{"compound": "AuVO3", "space_group": "R-3", "method": "MACE-MPA-0 (machine-learned potential)", "unit cell volume (hexagonal axes, Z = 6) [Å³]": 377.5}
{"compound": "Cs4TeSSe4", "space_group": "Cm", "method": "DFT-PBEsol", "unit-cell volume [Å³]": 736.5, "number of formula units Z": 2}
{"compound": "HgGa2Br6", "space_group": "C2/c", "method": "r²SCAN+rVV10", "volume of the conventional unit cell (36 atoms) [Å³]": 1184, "volume per atom [Å³]": 32.89}
{"compound": "Lu3ScHfN4", "space_group": "Cm", "method": "PET-OMat-S (machine-learned potential)", "unit cell volume [Å³]": 255.2, "number of formula units Z": 2}
{"compound": "Sr3Fe2Si3O12", "space_group": "Ia-3d", "method": "DFT (r2SCAN)", "conventional cell volume [Å³]": 1894, "number of formula units Z": 8, "volume per atom [Å³]": 11.84}
{"compound": "graphite (C)", "space_group": "P63/mmc", "method": "DFT (LDA)", "unit cell volume [Å³]": 34.14, "number of atoms in the cell": 4}
{"compound": "Gd3YO6", "space_group": "R-3", "method": "DFT (r2SCAN)", "cell volume (hexagonal axes) [Å³]": 934.2, "number of atoms in the cell": 60}
{"compound": "Rb4U3Se10", "space_group": "I4/mmm", "method": "r²SCAN+rVV10", "cell volume V (34 atoms) [Å³]": 1142, "volume per atom [Å³]": 33.59}
{"compound": "NaGaTe2", "space_group": "I4/mcm", "method": "r²SCAN+rVV10", "unit cell volume [Å³]": 453.1, "number of atoms in the cell": 16}
{"compound": "Cu2HfSTe2", "space_group": "C2/m", "method": "PET-OMat-S (machine-learned potential)", "volume of the unit cell [Å³]": 562.5, "number of atoms in the cell": 24}
{"compound": "CsCl-type RuSi", "space_group": "Pm-3m", "method": "PW91", "conventional cell volume [Å³]": 25.49, "number of atoms in the cell": 2}
{"compound": "PdPtS2", "space_group": "Pmm2", "method": "PET-OMAD-S (machine-learned potential)", "unit cell volume (Z = 2) [Å³]": 146.7}